Calculated properties

crystal  symmetry  theory  incompressibility [GPa]
Mn2Pt  I41/amd  DFT-r2SCAN  140